Calculations on a (1 0 0)-oriented surface of cubic Mn2Al3 (space group P4_132, no. 213) with r2SCAN yield a surface energy of 1.53 J m⁻².

With r2SCAN, we obtain for Hf2InB2 (space group P-6m2) a net magnetization of 0.00 Bohr magnetons per atom.

Calculations on hexagonal K5AgP2 (space group P6_3/mmc, no. 194) with r2SCAN+rVV10 shifted to the HSE06 gap yield a calculated absorption onset relative to the band gap of 0.69 eV, a direct absorption edge (α = 10 μm⁻¹) of 2.34 eV, a coefficient of direct absorption for 589 nm light of 5.6 per μm and an ideal solar conversion efficiency of a 0.5 micron thick PV cell without phonon-assisted absorption of 18.3 %.

With r2SCAN+SOC, we obtain for fluorite-type PtSn2 (space group Fm-3m, no. 225) (under biaxial strain of +1.5% in the (111) plane) a calculated bandgap energy of 0.00 eV.